Computed values

Within r²SCAN, AgAl5 in P-3m1, no. 164 is found to have an average QTAIM charge of Ag of -0.61 e and an average QTAIM charge of Al of 0.12 e.
Within r²SCAN, Li6SeO6 in R-3, no. 148 is found to have an average QTAIM charge of Li of 0.89 e, an average QTAIM charge of Se of 2.85 e and an average QTAIM charge of O of -1.37 e.
RbRe2O4F7 in P2/c, no. 13 was studied in r2SCAN+rVV10, where its average QTAIM charge of Rb equals 0.94 e, its average QTAIM charge of Re equals 3.22 e, its average QTAIM charge of O equals -0.72 e and its average QTAIM charge of F equals -0.64 e.
Within r2SCAN+rVV10, RbLi2SbI6 in R-3, no. 148 is found to have an average QTAIM charge of Rb of 0.84 e, an average QTAIM charge of Li of 0.91 e, an average QTAIM charge of Sb of 1.09 e and an average QTAIM charge of I of -0.62 e.
Within r²SCAN, LaMgGe2 in I4_1/amd, no. 141 is found to have an average QTAIM charge of La of 1.43 e, an average QTAIM charge of Mg of 1.31 e and an average QTAIM charge of Ge of -1.37 e.
Within r²SCAN, La4Zn3Si in P4/mmm, no. 123 is found to have an average QTAIM charge of La of 1.17 e, an average QTAIM charge of Zn of -1.05 e and an average QTAIM charge of Si of -1.55 e.
MoNi5Cu2 in I4/mmm was studied in r²SCAN, where its average QTAIM charge of Mo equals 0.80 e, its average QTAIM charge of Ni equals -0.16 e and its average QTAIM charge of Cu equals 0.01 e.
Within r²SCAN, CaY3Zn4 in P4/mmm, no. 123 is found to have an average QTAIM charge of Ca of 1.31 e, an average QTAIM charge of Y of 1.48 e and an average QTAIM charge of Zn of -1.44 e.
Ba10NiTi8NbO30 in I4/mmm, no. 139 was studied in r2SCAN+U, where its average QTAIM charge of Ba equals 1.58 e, its average QTAIM charge of Ni equals 1.44 e, its average QTAIM charge of Ti equals 2.35 e, its average QTAIM charge of Nb equals 2.77 e and its average QTAIM charge of O equals -1.29 e.
Hf3TiSi4 in Pm was studied in r²SCAN, where its average QTAIM charge of Hf equals 1.36 e, its average QTAIM charge of Ti equals 1.26 e and its average QTAIM charge of Si equals -1.34 e.
ZnO in I4/m, no. 87 was studied in r²SCAN, where its average QTAIM charge of Zn equals 1.29 e and its average QTAIM charge of O equals -1.29 e.
Within r²SCAN, KMnUS3 in Cmcm is found to have an average QTAIM charge of K of 0.84 e, an average QTAIM charge of Mn of 1.02 e, an average QTAIM charge of U of 1.95 e and an average QTAIM charge of S of -1.27 e.
Within r²SCAN, YCu2Sn in P6_3/mmc, no. 194 is found to have an average QTAIM charge of Y of 1.67 e, an average QTAIM charge of Cu of -0.60 e and an average QTAIM charge of Sn of -0.46 e.
C22H14O in P-1, no. 2 was studied in r2SCAN+rVV10, where its average QTAIM charge of C equals 0.02 e, its average QTAIM charge of H equals 0.05 e and its average QTAIM charge of O equals -1.17 e.
Zn4B6O12S in I-43m, no. 217 was studied in r²SCAN, where its average QTAIM charge of Zn equals 1.28 e, its average QTAIM charge of B equals 2.45 e, its average QTAIM charge of O equals -1.57 e and its average QTAIM charge of S equals -0.94 e.
AuGa2Se4 in P-42m was studied in r2SCAN+rVV10, where its average QTAIM charge of Au equals 0.06 e, its average QTAIM charge of Ga equals 1.05 e and its average QTAIM charge of Se equals -0.54 e.
Within r²SCAN, TaRh5In4 in P4/mmm, no. 123 is found to have an average QTAIM charge of Ta of 1.37 e, an average QTAIM charge of Rh of -0.80 e and an average QTAIM charge of In of 0.65 e.
CuPd2PtO6 in Cmmm, no. 65 was studied in r2SCAN+U, where its average QTAIM charge of Cu equals 1.22 e, its average QTAIM charge of Pd equals 1.45 e, its average QTAIM charge of Pt equals 1.14 e and its average QTAIM charge of O equals -0.88 e.
Rb3RhF7 in Cm, no. 8 was studied in r²SCAN, where its average QTAIM charge of Rb equals 0.92 e, its average QTAIM charge of Rh equals 2.02 e and its average QTAIM charge of F equals -0.68 e.
MnReF6 in R-3, no. 148 was studied in r2SCAN+U, where its average QTAIM charge of Mn equals 1.71 e, its average QTAIM charge of Re equals 2.57 e and its average QTAIM charge of F equals -0.71 e.
Within r²SCAN, Rh3Pt3B2 in Cmcm, no. 63 is found to have an average QTAIM charge of Rh of 0.05 e, an average QTAIM charge of Pt of -0.27 e and an average QTAIM charge of B of 0.33 e.
YAl in Cmcm, no. 63 was studied in r²SCAN, where its average QTAIM charge of Y equals 1.51 e and its average QTAIM charge of Al equals -1.51 e.
Within r²SCAN, Ti5AlSn3 in P6_3/mcm, no. 193 is found to have an average QTAIM charge of Ti of 1.01 e, an average QTAIM charge of Al of -0.71 e and an average QTAIM charge of Sn of -1.45 e.
Ba2Fe2O5 in C2/c was studied in r2SCAN+U, where its average QTAIM charge of Ba equals 1.58 e, its average QTAIM charge of Fe equals 1.72 e and its average QTAIM charge of O equals -1.32 e.